Simulation summary

Ca3SiO5 [P63mc] by r²SCAN, harmonic, at constant volume => harmonic heat capacity at 298 K by r2SCAN 167.4 J/(mol K) [expt.: Ca3SiO5 (phase not stated): heat capacity 171.9 J/(mol K) (single crystal, 298 K)]
SrAgZn2 [R3m] by r2SCAN => energy above hull 51 meV/atom, cohesive energy 2.12 eV/atom, states at Fermi level 0.49 per eV per atom, unenhanced Sommerfeld coefficient 4.64 mJ/(mol K²), density 5.75 g/cm³
ScO2 [C2/m] by r2SCAN => isochoric heat capacity (50 K) 2.4 J/(mol K), isochoric heat capacity (100 K) 14.7 J/(mol K), isochoric heat capacity (200 K) 41.1 J/(mol K), isochoric heat capacity (298 K) 54.9 J/(mol K), isochoric heat capacity (600 K) 68.4 J/(mol K), isochoric heat capacity (1000 K) 72.3 J/(mol K)
Hf5NbZn4 [P4/mmm] by r2SCAN => energy above hull 34 meV/atom, cohesive energy 4.59 eV/atom, states at Fermi level 0.67 per eV per atom, unenhanced Sommerfeld coefficient 15.9 mJ/(mol K²), density 11.35 g/cm³, formation energy with spin-orbit coupling -0.176 eV/atom